First-principles data

Rb2AlF5 (dirubidium pentafluoroaluminate) (P4/mmm) by r2SCAN => cell volume 144.2 Å³, number of formula units Z 1
Mg2IrO4 (P2/m) by r2SCAN => unit-cell volume 762.3 Å³, number of atoms in the cell 77
Au3Te6BrCl2 (P1) by PET-OMat-S (machine-learned potential) => cell volume V 369.4 Å³, number of formula units Z 1
AlB2 (aluminium diboride) (P6/mmm) by r2SCAN => unit cell volume (Z = 1) 25.38 Å³
ordered Ga0.25In0.75N (C2/m) by PBEsol => cell volume (16 atoms) 189.0 Å³, volume per atom 11.81 Å³
Pb2Ti4O9F2 (C2/m) by r2SCAN => volume of the conventional unit cell 424.2 Å³, number of atoms in the cell 34
K2NaSbS4 (I-42m) by r²SCAN+rVV10 => volume of the conventional unit cell 415.8 Å³, number of formula units Z 2
WSi2 (tungsten silicide) (P63/mmc) by HSE06+D3 => unit cell volume (Z = 2) 89.40 Å³, volume per atom 14.90 Å³
wurtzite aluminum monophosphide (P63mc) by GFN1-xTB (tight binding) => unit cell volume 86.05 Å³, number of atoms in the cell 4, volume per atom 21.51 Å³
Mg2Be3STe4 (R3m) by PBEsol => cell volume V (hexagonal axes, Z = 3) 732.9 Å³, volume per atom 24.43 Å³
Fe2AlS4 (Fd-3m) by r2SCAN => unit cell volume 1018 Å³, number of formula units Z 8
Hf4CN2 (Cmme) by SevenNet-0 (machine-learned potential) => conventional cell volume 386.0 Å³, number of atoms in the cell 28